TaNiAs2 in P-3m1, No. 164; r2SCAN; unit cell volume (Z = 1) 63.24 Å³